When TaRhNi4 (F-43m) (-0.75% biaxial strain in the (001) plane) is calculated with PBEsol, the lowest optical phonon at the zone centre (negative if imaginary) is 112.8 cm⁻¹.

We ran r2SCAN on Mg2Hf4Zr (No. 65) and found that its interband ε2 (3 eV) is 12 and its interband ε2 (5 eV) is 6.8.

We ran r2SCAN with spin–orbit coupling on Heusler Co2TiGa and found that its orbital moments (spins along c, Co) is 0.036 μB and its orbital moments (spins along a, Co) is 0.038 μB.

We ran r2SCAN on the BaCoN3 (11-1) surface (No. 12) (terminated by N over N and N) and found that its surface energy is 0.3 J/m2.

We ran r2SCAN+rVV10 on C16H12I2N4O2 (No. 2) and found that its electrons per atom (filled shells, N 2p) is 3.3, its band centre from the valence band top (filled shells, N 2p) is -4.93 eV, its electrons per atom (filled shells, I 5p) is 4.9 and its band centre from the valence band top (filled shells, I 5p) is -2.05 eV.

We ran r2SCAN with spin–orbit coupling on silver metagermanate (No. 19) (remark: The undoped crystal's own electrons and holes change the coefficient by 10 μV/K or more up to 10¹⁹ per cm³ at 600 K and up to 10²⁰ at 900 K, and the second set's often at heavier doping and lower temperature too. Those values, of which some even have their sign reversed, hang on the gap, and on giving electrons and holes the same relaxation time. r2SCAN usually makes a gap too narrow. HSE06 gives these bands a gap of 1.29 eV) and found that its undoped conductivity over relaxation time (a, 600 K) is 0.13 ×10¹⁸ per Ω m s, its undoped conductivity over relaxation time (a, 900 K) is 0.97 ×10¹⁸ per Ω m s, its undoped conductivity over relaxation time (b, 300 K) is 0.00059 ×10¹⁸ per Ω m s, its undoped conductivity over relaxation time (b, 600 K) is 0.097 ×10¹⁸ per Ω m s and its undoped conductivity over relaxation time (b, 900 K) is 0.72 ×10¹⁸ per Ω m s.

We ran r2SCAN+U+rVV10 on K3TiCl6 (No. 14) and found that its energy above hull is 0.0 meV/atom and its density is 2.36 g/cm³.

When Be0.8Ta0.2O1.3 on top of GaN is calculated with r2SCAN (remark: a learned potential made the glass), the insulator density is 4.441 g/cm³ and the insulator's optical permittivity is 3.129.

When barium tritelluride (No. 113) is calculated with HSE06 with spin–orbit coupling, the undoped Seebeck coefficient with scattering by density of states (900 K) is -691 μV/K.

When BiSc2OsO8 (Cmmm) is calculated with r2SCAN, the energy above hull is 56 meV/atom, the cohesive energy is 5.66 eV/atom, the density is 6.92 g/cm³ and the formation energy with spin-orbit coupling is -2.194 eV/atom.

When SrGaBi (No. 62) is calculated with r2SCAN+rVV10, the field gradient Vzz (Sr) is 3.69 ×10²¹ V/m², the field gradient's asymmetry (Sr) is 0.31, the quadrupole coupling size (Sr) is 27.2 MHz, the highest NQR line (Sr) is 4.50 MHz, the field gradient Vzz (Ga) is 6.17 ×10²¹ V/m² and the field gradient's asymmetry (Ga) is 0.66.

We ran r2SCAN on Sr2Si3O8 (No. 12) and found that its formation energy is -3.0 eV/atom.

We ran r2SCAN+U and HSE06 on TbNi(SO4)(OH)3 (No. 19) and found that its highest polar longitudinal frequency is 3800 cm-1.

We ran LDA on TaNbAu3 (No. 63) (remark: doubtful: it includes the strain energy of another functional's geometry) and found that its formation energy is -0.1 eV/atom.

We ran r2SCAN+U on V4O7F5 (P1) and found that its electron density of states mass is 7.5 m_e, its effective density of conduction states at 300 K is 5.1e+20 per cm³, its distance to the next conduction band of its spin is 0.03 eV, its hole mass is 37 m_e, its hole density of states mass is 20 m_e and its effective density of valence states at 300 K is 2.2e+21 per cm³.

We ran PBEsol on CaBi2HfO6 (No. 146) ((0001) plane strained biaxially by -2.4%) (remark: without LO-TO splitting) and found that its highest zone-center phonon frequency is 658 cm-1.

We ran r2SCAN+rVV10 shifted to the HSE06 gap on Ba3Ga2Se6 (No. 15) and found that its refractive index at long wavelengths is 2.36, its electronic permittivity is 5.56, its refractive index at 589 nm is 2.49, its birefringence at long wavelengths is 0.076, its birefringence at 589 nm is 0.084 and its Abbe number is 13.

When Br_i migration in tetragonal strontium titanium oxide (No. 140) (charge state -1) is calculated with HSE06 (remark: r2SCAN's barrier changed by +0.34 eV from the smaller supercell to the larger, so it may not be converged in the cell's size), the migration barrier (in all three dimensions) is 1.85 eV.

When the (0001) surface of YMgGa (P-62m) (ending in Mg3Ga2 over Y3Ga and, on the other side, ending in Y3Ga over Mg3Ga2) is calculated with r2SCAN, the mean surface energy is 1.42 J/m² and the mean tensile surface stress averaged over directions is -0.1 N/m.

When a self-trapped hole in Pr5Si2O8(SeO3)3F (No. 2) is calculated with r2SCAN, the trapping energy is 0.85 eV, the level above valence band is 2.09 eV and the distortion energy is 1.24 eV.

We ran r2SCAN on Ta3Au (P4/mmm) and found that its interband ε2 (3 eV) is 15 and its interband ε2 (5 eV) is 13.

We ran r2SCAN on Ta2Nb2C3 (No. 12) and found that its formation energy is -0.7 eV/atom.

When TaRuSb(110) on an AlP(110) substrate is calculated with r2SCAN+rVV10, the work of separation is 1.72 J/m², the shortest distance across is 2.40 Å and the interface dipole is -0.689 eV.

We ran r2SCAN on a neutral Hf vacancy in D022 HfGa3 (I4/mmm) (Hf-rich) and found that its unrelaxed formation energy is 2.99 eV.